Computed values

Q: What does DFT (r2SCAN) give for TaNb2W3 (P4/mmm)?
A: The unit-cell parameter a is 3.227 Å, the cell parameter along the c axis is 9.680 Å, the ρ is 15.12 g/cc and the avg. NN distance r$_{NN}$ is 2.793 Å.

Q: What does r2SCAN+rVV10+SOC give for a freestanding sheet of α-ruthenium triiodide (#148) (1 layer)?
A: The CBM depth below vacuum is 5.4 eV.

Task: estimate the hybrid DFT (HSE06) result for AcNiIrO$_{6}$ (#149).
Answer: max. abs. magnetic moment per Ir atom (within atomic spheres) 1.17 μB, max. abs. magnetic moment per Ni atom (within atomic spheres) 0.93 μB and max. abs. magnetic moment per O atom (within atomic spheres) 0.23 μB

Task: estimate the r2SCAN+SOC result for electron transport in GST-124 (GeSb$_{2}$Te$_{4}$) (#160) (remark: The undoped crystal's own electrons and holes change the coefficient by 10 μV/K or more up to 10¹⁹ per cm³ at 300 K, up to 10²⁰ at 600 K and up to 10²⁰ at 900 K, and the second set's often at heavier doping and lower temperature too. Those values, of which some even have their sign reversed, hang on the overlap, and on giving electrons and holes the same relaxation time. r2SCAN can close a real gap. HSE06 gives these bands no gap).
Answer: thermoelectric power at 900 K and a carrier density of 1e+18 cm⁻³ 21 uV/K, thermoelectric power at 900 K and a carrier density of 1e+19 cm⁻³ 14 uV/K, thermoelectric power at 900 K and a carrier density of 1e+20 cm⁻³ -59 uV/K and thermoelectric power at 900 K and a carrier density of 1e+21 cm⁻³ -123 uV/K

Q: What does r2SCAN+rVV10 shifted to the HSE06 gap give for W$_{2}$MoTe$_{2}$Se$_{4}$ (#156)?
A: The calculated energy difference ΔE (absorption onset minus band gap) is 0.68 eV, the direct absorption onset at α = 10 μm⁻¹ is 1.80 eV, the α at 589 nm (direct transitions only) is 17 per μm and the theoretical maximum power conversion efficiency of a 0.5 μm thick solar cell from direct absorption is 14.6 %.

Task: estimate the DFT (r2SCAN) result for DyBe$_{13}$ (#226).
Answer: bulk modulus B$_{0}$ 115 GPa

Task: estimate the r2SCAN+rVV10 result for TaFe2As3 (C2/m).
Answer: atomic volume 16 Å³ per atom

Task: estimate the r2SCAN+U result for CuV$_{3}$(PO$_{4}$)$_{4}$ (#6).
Answer: conduction-band density-of-states effective mass 3.4 m₀, effective density of states in the conduction band at 300 K 1.5e+20 cm^-3, gap to the next-higher conduction band in the same spin channel 0.14 eV, energy separation to the opposite-spin conduction band minimum 1.12 eV, m$_{h}$ 6.1 m₀ and hole density-of-states effective mass 4.2 m₀

Task: estimate the DFT (r2SCAN) result for ScZrPt (#62).
Answer: ΔE$_{f}$ -0.9 eV atom⁻¹

Task: estimate the DFT (r2SCAN) result for a neutral O vacancy (3-fold site) in LaBi2AlO6 (R3) (30-atom cell).
Answer: maximum host-atom displacement 0.874 Å

Q: What does DFT (r2SCAN) give for ZrPb (Cmcm)?
A: The ρ is 9.976 g/cc, the avg. NN distance r$_{NN}$ is 2.996 Å, the unit-cell parameter a is 4.207 Å, the b-axis lattice constant is 10.99 Å, the cell parameter along the c axis is 4.296 Å and the mean Pb-site bond distance (CN = 9) is 3.125 Å.

Q: What does DFT (r2SCAN) give for Sr2CoCuP2 (P-6m2)?
A: The Co 3d orbital occupancy per atom is 7.9, the centre of gravity of the occupied Co 3d states with respect to the Fermi energy is -2.45 eV, the Cu 3d orbital occupancy per atom is 9.8, the centre of gravity of the occupied Cu 3d states with respect to the Fermi energy is -3.42 eV, the P 3p orbital occupancy per atom is 4.6 and the centre of gravity of the occupied P 3p states with respect to the Fermi energy is -3.34 eV.

Q: What does DFT (r2SCAN) give for BaPdO3 (P63mc) (remark: signs depend on the cell's orientation)?
A: The piezoelectric charge constant (d$_{15}$) is 29.3 pC/N, the piezoelectric charge constant (d$_{31}$) is 4.6 pC/N and the piezoelectric charge constant (d$_{33}$) is 8.9 pC/N.

Q: What does r2SCAN+rVV10 give for BaLaAgTe2Se (Cmcm)?
A: The 44 component of the elastic stiffness tensor in Voigt notation is 22.3 GPa, the 55 component of the elastic stiffness tensor in Voigt notation is 23.5 GPa and the 66 component of the elastic stiffness tensor in Voigt notation is 32.5 GPa.

When Y2S3 (P21/m) is measured, the cohesive energy is 5.91 eV per atom (heats of formation).
Task: estimate the diffusion Monte Carlo on cohesion (with LDA's fixed nodes) result for yttrium sesquisulfide (Y$_{2}$S$_{3}$) (#167).
Answer: E$_{coh}$ (DMC) 5.90 eV atom⁻¹

Task: estimate the DFT (r2SCAN) result for Mo interstitial migration in 4H-carborundum (q = 0) (remark: The lowest form's or the saddle's largest moves, in the smaller cell and then in HSE06, add up to over 0.8 Å, so HSE06's value is less sure; If the spin changes on the way, to 2 unpaired electrons, the barrier in r2SCAN could be as low as 3.34 eV).
Answer: migration energy barrier E$_{m}$ parallel to the (0 0 1) plane 3.50 eV and upper-bound migration barrier for 3D percolation 4.35 eV

Task: estimate the r2SCAN+rVV10 result for I4/mmm Pt2Si(100) on P-3m1 BaMg2P2(0001) (remark: this method failed a lab check: work of separation).
Answer: ideal work of separation (W$_{sep}$) 1.63 J/m²

Task: estimate the r2SCAN+rVV10 result for C$_{12}$H$_{13}$N$_{5}$O$_{2}$ (#2).
Answer: C 2p orbital occupancy per atom 2.6, centre of gravity of the occupied C 2p states with respect to the top of the valence band -5.43 eV, H 1s orbital occupancy per atom 0.6, centre of gravity of the occupied H 1s states with respect to the top of the valence band -6.02 eV, O 2p orbital occupancy per atom 4.3 and centre of gravity of the occupied O 2p states with respect to the top of the valence band -4.55 eV

Q: What does DFT (r2SCAN) give for CrSbSe (#198)?
A: The maximum phonon frequency is 247 cm⁻¹, the mean vibrational frequency is 163 cm⁻¹, the Debye temperature θ$_{D}$ from the average phonon frequency is 313 K, the width of the largest phonon bandgap is 45 cm⁻¹, the zero-point energy (ZPE) is 30.4 meV atom⁻¹ and the constant-volume specific heat capacity at 298 K is 0.279 J/g·K.

Q: What does r2SCAN with HSE06 band edges give for a S-on-O antisite defect in Cd$_{5}$OS$_{4}$ (#119) (remark: Its formation energy is below zero at every Fermi level, so either the crystal takes up this defect in bulk, or a competing phase that would limit it isn't listed)?
A: The E$_{CBM}$ - E(+1/0) is 1.59 eV.

Q: What does r2SCAN with HSE06 band edges give for Si at the P position in Ag$_{2}$Cd$_{3}$P$_{10}$ (#160) (site 3a at 0 0 0.53, in the growth that favours it most)?
A: The formation energy with the Fermi level at midgap is 0.93 eV.

Q: What does r2SCAN+rVV10 give for a-SnO$_{2}$-MgO (molar ratio 70:30) (remark: a learned potential made the glass)?
A: The isochoric specific heat capacity from harmonic phonons at 500 K is 0.510 J/g·K and the isochoric specific heat capacity from harmonic phonons at 600 K is 0.528 J/g·K.

Task: estimate the r2SCAN+rVV10 result for Tl$_{3}$Sc$_{3}$HfSe$_{8}$ (#166).
Answer: atomic volume 27 Å³ per atom

Q: What does hybrid DFT (HSE06) give for the C$_{4}$H$_{8}$CuN$_{4}$O$_{8}$ (100) surface (#15) (top layer H, then CN, from the bulk band edges)?
A: The CBM depth below vacuum is 3.1 eV.

Q: What does hybrid DFT (HSE06) give for Mg$_{2}$CdZnSe$_{4}$ (#160)?
A: The ΔE$_{f}$ is -1.1 eV atom⁻¹.

Q: What does DFT (r2SCAN) give for Mn$_{2}$FePd$_{8}$ (#12)?
A: The logarithmic derivative of the magnetic moment with respect to volume is 0.32 and the bulk modulus −V(∂P/∂V) is 164 GPa.

Q: What does DFT (r2SCAN) give for TaCo (Pm-3m) (remark: not the ground state)?
A: The net magnetic moment μ is 0.9 μ_B/atom.

Q: What does DFT (r2SCAN) give for Pd3Au3InAl2 (P-62m)?
A: The ΔE$_{f}$ is -0.5 eV atom⁻¹.

Task: estimate the r2SCAN+rVV10 result for a-SnO$_{2}$-Al$_{2}$O$_{3}$ (molar ratio 83:17) (remark: a learned potential made the glass; this method failed its lab check; its conductivities tend to be low).
Answer: κ$_{AF}$(600 K) 0.973 W/(m·K)

Q: What does DFT (r2SCAN) give for Sr$_{4}$ZnFe$_{3}$O$_{12}$ (#229)?
A: The Curie temperature (Tc) is 427 K, the molecular-field ordering temperature is 626 K, the Θ$_{CW}$ is 626 K and the energy width of the spin-wave spectrum is 177 meV.

Task: estimate the r2SCAN+SOC result for Cr$_{2}$MnCo (#216).
Answer: magnetic polarization J (spin only) 0.95 T

Task: estimate the DFT (r2SCAN) result for the Hf$_{2}$MnFe$_{3}$ (01$\bar{1}$2) surface (#166) (top layer a half layer of MnFe, then Hf).
Answer: mean in-plane tensile surface stress 1.4 N/m